DFT results

Within r²SCAN, Ba7Cu3 [P63mc] is found to have a V_zz(Cu) of 3.18 ×10²¹ V/m², an EFG asymmetry parameter η at the Cu site of 0.49, a magnitude of the Cu quadrupole coupling constant of 16.9 MHz and a highest pure quadrupole resonance frequency of copper of 8.78 MHz.

Within r²SCAN, orthorhombic Cr1 Ir1 Rh1 W1 [Pmmm] is found to have a V_zz(Rh) of 2.53 ×10²¹ V/m² and an EFG asymmetry parameter η at the Rh site of 0.79.

Within r²SCAN+rVV10, monoclinic Ag2 Ba2 Hf1 Se5 [C2/m] is found to have a V_zz(Ag) of 7.15 ×10²¹ V/m², an EFG asymmetry parameter η at the Ag site of 0.44, a V_zz(Ba) of -5.77 ×10²¹ V/m², an EFG asymmetry parameter η at the Ba site of 0.89, a magnitude of the Ba quadrupole coupling constant of 32.9 MHz and a highest pure quadrupole resonance frequency of barium of 18.5 MHz.

Within r²SCAN+U, cubic Ba2FeCmO6 [Fm-3m] is found to have a V_zz(Ba) of 0.00 ×10²¹ V/m², a V_zz(Fe) of 0.00 ×10²¹ V/m², a V_zz at the Cm site of 0.00 ×10²¹ V/m², a V_zz(O) of 8.10 ×10²¹ V/m², an EFG asymmetry parameter η at the O site of 0.00 and a magnitude of the O quadrupole coupling constant of 5.01 MHz.

Within r²SCAN, monoclinic Cs1 F2 Li1 [C2/c] is found to have a V_zz(Cs) of 6.99 ×10²¹ V/m², an EFG asymmetry parameter η at the Cs site of 0.76, a magnitude of the Cs quadrupole coupling constant of 0.580 MHz, a highest pure quadrupole resonance frequency of cesium of 0.117 MHz, a V_zz(Li) of 0.103 ×10²¹ V/m² and an EFG asymmetry parameter η at the Li site of 0.29.

Sr2NiSbO6 [I4/m] was studied in r²SCAN+U, where its V_zz(Sr) equals -3.57 ×10²¹ V/m², its EFG asymmetry parameter η at the Sr site equals 0.00, its magnitude of the Sr quadrupole coupling constant equals 26.3 MHz, its highest pure quadrupole resonance frequency of strontium equals 4.39 MHz, its V_zz(Ni) equals -1.50 ×10²¹ V/m² and its EFG asymmetry parameter η at the Ni site equals 0.00.

Within r²SCAN, trigonal Cs3 F9 Rb1 Tl2 [P-3m1] is found to have a V_zz(Rb) of -2.57 ×10²¹ V/m², an EFG asymmetry parameter η at the Rb site of 0.00, a magnitude of the Rb quadrupole coupling constant of 8.29 MHz, a highest pure quadrupole resonance frequency of rubidium of 4.15 MHz, a V_zz(Tl) of -1.07 ×10²¹ V/m² and an EFG asymmetry parameter η at the Tl site of 0.00.

monoclinic Br2 Cu2 S1 [C2/m] was studied in r²SCAN, where its V_zz(S) equals 16.7 ×10²¹ V/m², its EFG asymmetry parameter η at the S site equals 0.25, its magnitude of the S quadrupole coupling constant equals 28.1 MHz and its highest pure quadrupole resonance frequency of sulfur equals 14.2 MHz.

Within r²SCAN, hexagonal Ga3 Ge2 Mn1 Sc3 [P-62m] is found to have a V_zz(Sc) of -0.95 ×10²¹ V/m², an EFG asymmetry parameter η at the Sc site of 0.22, a magnitude of the Sc quadrupole coupling constant of 5.06 MHz, a highest pure quadrupole resonance frequency of scandium of 1.08 MHz, a V_zz(Ga) of -7.33 ×10²¹ V/m² and an EFG asymmetry parameter η at the Ga site of 0.34.

Within r²SCAN, orthorhombic Cu1 Mo1 Rh1 [Imm2] is found to have a V_zz(Cu) of 1.32 ×10²¹ V/m², an EFG asymmetry parameter η at the Cu site of 0.42, a magnitude of the Cu quadrupole coupling constant of 7.03 MHz and a highest pure quadrupole resonance frequency of copper of 3.62 MHz.

Within r²SCAN+rVV10, Cs3RbAu2Sb2 [Pm] is found to have a V_zz(Rb) of -0.39 ×10²¹ V/m², a magnitude of the Rb quadrupole coupling constant of 1.25 MHz and a highest pure quadrupole resonance frequency of rubidium of 0.626 MHz.

Within r²SCAN, VNi4Ga3 [P4/mmm] is found to have a V_zz(V) of 1.86 ×10²¹ V/m², an EFG asymmetry parameter η at the V site of 0.00, a magnitude of the V quadrupole coupling constant of 2.34 MHz and a highest pure quadrupole resonance frequency of vanadium of 0.502 MHz.